Q: What does DFT-PBEsol give for Fe2Bi2O7 (space group C2/m)?
A: The conventional cell volume (Z = 2) is 340.9 Å³.

Task: estimate the HISS result for the Y-Cd compound YCd3 (space group Fm-3m).
Answer: unit cell volume (Z = 4) 366.3 Å³

Task: estimate the r2SCANh result for ordered AgAlSe0.5S1.5 (space group C2).
Answer: volume of the conventional unit cell 351.8 Å³ and number of atoms in the cell 16

Task: estimate the r2SCAN+rVV10 result for 1T-PtS2.
Answer: volume of the conventional unit cell (3 atoms) 56.04 Å³

Task: estimate the optB88-vdW result for δ3-MoN.
Answer: unit cell volume (16 atoms) 163.8 Å³

Task: estimate the r2SCAN+rVV10 result for Nb3SeS4 (space group P3m1).
Answer: unit cell volume (Z = 2) 304.6 Å³

Task: estimate the DFT (r2SCAN) result for Ca2MnNbO6 (calcium manganese niobium oxide) (space group P1).
Answer: cell volume V (40 atoms) 465.6 Å³

Task: estimate the DFT (LDA) result for L10 FePt (space group P4/mmm).
Answer: unit cell volume 26.04 Å³ and number of atoms in the cell 2